Computed values

DFT-r2SCAN gives AgInGa (Pmmm) an electric field gradient (EFG) Vzz at silver nuclei of 1.12 ×10²¹ V/m², an Ag quadrupolar asymmetry parameter ηQ of 0.45, an electric field gradient (EFG) Vzz at indium nuclei of -4.18 ×10²¹ V/m², an In quadrupolar asymmetry parameter ηQ of 0.76, a size of the In NMR quadrupolar coupling CQ of 78.1 MHz and a highest NQR transition frequency for In of 12.4 MHz.

DFT-r2SCAN predicts that CaAg2Au4Ga (R-3m) has an electric field gradient (EFG) Vzz at gallium nuclei of -5.51 ×10²¹ V/m², a Ga quadrupolar asymmetry parameter ηQ of 0.00, a size of the Ga NMR quadrupolar coupling CQ of 22.8 MHz and a highest NQR transition frequency for Ga of 11.4 MHz.